Computed values

With r2SCAN, we obtain for CuFe4AlS8 in P-4 an energy of formation of -0.62 eV per atom.

With r2SCAN+rVV10, we obtain for CaSb3 in #12 an energy of formation of -0.52 eV per atom.

With r2SCAN, we obtain for FePt9Zn2 in P4/mmm an energy of formation of -0.35 eV per atom.

With r2SCAN, we obtain for Hf3ZrAs4 in P3m1 an energy of formation of -1.20 eV per atom.

Calculations on Mg2Zr2N in #164 with r2SCAN yield an energy of formation of -0.80 eV per atom.

Calculations on Co3Ti15N11 in #123 with r2SCAN yield an energy of formation of -1.57 eV per atom.

Calculations on KVO3 (potassium metavanadate) in #57 with r2SCAN+U yield an energy of formation of -2.43 eV per atom. In experiments on it, the formation enthalpy is -1170 kJ/mol, or -2.425 eV/atom (orthorhombic).

With r2SCAN, we obtain for Hf3Mn2Ga6 in Pmmn an energy of formation of -0.46 eV per atom.

With BEEF-vdW, we obtain for CeMgPO in #166 (remark: doubtful: it includes the strain energy of another functional's geometry) an energy of formation of -2.00 eV per atom.

With r2SCAN, we obtain for TiCoPd in #12 an energy of formation of -0.42 eV per atom.

Calculations on RbUIrO6 in #74 with r2SCAN yield an energy of formation of -2.13 eV per atom.

Calculations on YInSe3 in #62 with r2SCAN+rVV10 yield an energy of formation of -1.36 eV per atom.

Calculations on NaLi3H4Se4 in #3 with LDA (remark: doubtful: it includes the strain energy of another functional's geometry) yield an energy of formation of -0.64 eV per atom.

Calculations on CeCl2F in C2/c with r2SCAN+U yield an energy of formation of -3.30 eV per atom.

Calculations on Mg3Ni20P6 in #225 with r2SCAN yield an energy of formation of -0.48 eV per atom.

With r2SCAN+U, we obtain for double perovskite Sr2ErMoO6 an energy of formation of -3.11 eV per atom.

Calculations on Tl2SeOF4 in #63 with r2SCAN+rVV10 yield an energy of formation of -1.71 eV per atom.

With r2SCAN, we obtain for La12Cu5In in Immm an energy of formation of -0.15 eV per atom.

Calculations on PbBe7S5Se3 in #156 with GAM yield an energy of formation of -0.28 eV per atom.

Calculations on Na2CdTiF8 in #65 with r2SCAN yield an energy of formation of -3.16 eV per atom.

Calculations on YScF6 in #11 with r2SCAN yield an energy of formation of -4.34 eV per atom.

Calculations on La2Ce4O11 in P21/c with r2SCAN yield an energy of formation of -3.71 eV per atom.

With HSE06, we obtain for BaAuSn in #194 an energy of formation of -0.70 eV per atom.

Calculations on KHgCdGaPo4 in #82 with HSE06+D3 yield an energy of formation of -0.29 eV per atom.